Calculated properties

At the OFR2 level, Be3CdZn2Te6 [P3m1, trigonal] shows a volume of the conventional unit cell of 312.1 Å³ and a number of atoms in the cell of 12.

At the PW91 level, Fe2Co2Pd3Ni [P2/m] shows a volume of the conventional unit cell (8 atoms) of 104.4 Å³.

At the r²SCAN+rVV10 level, K3BiPu2Te6 [C2/m] shows a volume of the conventional unit cell of 878.4 Å³ and a number of formula units Z of 2.

At the r²SCAN+D4 level, HgIn2S4 [Fd-3m, cubic] shows a volume of the conventional unit cell of 1295 Å³ and a number of atoms in the cell of 56.

According to GGA-PBEsol, CsKSr2Bi2 [P4mm] has a volume of the conventional unit cell of 279.9 Å³, a number of atoms in the cell of 6 and a volume per atom of 46.64 Å³.

At the r²SCAN level, Ag2Au6GaSb [C2] shows a volume of the conventional unit cell (20 atoms) of 363.6 Å³ and a volume per atom of 18.18 Å³.

At the PBE+U level, AgNiVO4 [Pnma, orthorhombic] shows a volume of the conventional unit cell of 341.3 Å³ and a number of atoms in the cell of 28.

According to r²SCAN+D4, YSb3Se6 [R3m, rhombohedral] has a volume of the conventional unit cell (hexagonal axes) of 829.5 Å³ and a number of atoms in the cell of 30.

According to PET-OMat-S (machine-learned potential), In4As3Sb [Pmm2, orthorhombic] has a volume of the conventional unit cell of 250.5 Å³, a number of atoms in the cell of 8 and a volume per atom of 31.31 Å³.

At the HSE level, rock-salt ZrN shows a volume of the conventional unit cell (Z = 4) of 94.96 Å³.

At the GGA-PBEsol level, Cs2SrCaI2Br4 [I4/mmm] shows a volume of the conventional unit cell of 828.6 Å³, a number of atoms in the cell of 20 and a volume per atom of 41.43 Å³.

According to PET-OMat-S+D3(BJ) (machine-learned potential), InTe [R-3m, rhombohedral] has a volume of the conventional unit cell (hexagonal axes, 12 atoms) of 425.0 Å³.

At the r²SCAN level, NdNiGe3 [Cmmm, orthorhombic] shows a volume of the conventional unit cell of 373.6 Å³ and a number of formula units Z of 4.

According to r²SCAN, CsSnI3 [Pnma, orthorhombic] (remark: it relaxed far from the starting structure) has a volume of the conventional unit cell of 945.6 Å³ and a number of formula units Z of 4.

At the HSE level, Ta2Co [I4/mcm] shows a volume of the conventional unit cell of 182.9 Å³ and a number of formula units Z of 4.

At the DFT-LDA level, rock-salt InN [Fm-3m] shows a volume of the conventional unit cell (8 atoms) of 99.46 Å³.

At the r²SCAN level, Ni2Al3 [P-4c2, tetragonal] shows a volume of the conventional unit cell (Z = 4) of 265.8 Å³ and a volume per atom of 13.29 Å³.

At the r²SCAN+rVV10 level, orthorhombic InVO4 shows a volume of the conventional unit cell (24 atoms) of 320.2 Å³.

According to r²SCAN, Zn2Al2O5 [P-4m2, tetragonal] has a volume of the conventional unit cell (72 atoms) of 730.8 Å³.

At the r²SCAN+U level, AgFeOF2 [F222, orthorhombic] shows a volume of the conventional unit cell (80 atoms) of 1085 Å³.

According to SevenNet-l3i5 (machine-learned potential), Ru3CoAgAl4 [Fmm2, orthorhombic] has a volume of the conventional unit cell (36 atoms) of 512.7 Å³.

At the r²SCAN level, AgRuCl6 [R-3] shows a volume of the conventional unit cell (hexagonal axes) of 559.7 Å³ and a number of formula units Z of 3.

At the GFN1-xTB (tight binding) level, Rh7Pt [Fm-3m] shows a volume of the conventional unit cell of 469.5 Å³, a number of atoms in the cell of 32 and a volume per atom of 14.67 Å³.

According to r²SCAN+D4, Ca3BBiO3 [P63/mmc, hexagonal] has a volume of the conventional unit cell (Z = 2) of 295.1 Å³.